First-principles data

When Br5Y2 (P21/m) is calculated with r2SCAN+rVV10, the monolayer thickness between outermost atomic centers is 5.09 Å, the layer-to-layer distance in the crystal is 6.82 Å and the shortest interlayer contact is 3.73 Å.
When SrCaNi (P21/m) is calculated with r2SCAN+rVV10, the monolayer thickness between outermost atomic centers is 5.04 Å, the layer-to-layer distance in the crystal is 7.94 Å and the shortest interlayer contact is 4.18 Å.